Simulation summary

Nb2VCo9 (space group P4/mmm)
functional: DFT-r2SCAN
states at the Fermi level: 0.56 per eV per atom

C4H12N2NiO6S2 (space group P2_1/c)
functional: r²SCAN+rVV10
rms displacement along one axis at 0 K (N): 0.064 Å
rms displacement along one axis at 0 K (H): 0.135 Å
rms displacement along one axis at 0 K (Ni): 0.046 Å
rms displacement along one axis at 0 K (C): 0.065 Å
rms displacement along one axis at 0 K (O): 0.067 Å
rms displacement along one axis at 0 K (S): 0.046 Å

α-bismuth tetratitanate, native Ti interstitial (Ti_i)
functional: DD-RSH-CAM
transition level above valence band (+4/+3): 3.74 eV
transition level below conduction band (+4/+3): 0.71 eV

BeGeAsP (space group Cc)
functional: DFT-r2SCAN
remark: signs depend on the cell's orientation
Pockels coefficient (r53): 0.12 pm/V
Pockels coefficient (r21): 0.12 pm/V
Pockels coefficient (r31): 0.04 pm/V
Pockels coefficient (r33): -0.03 pm/V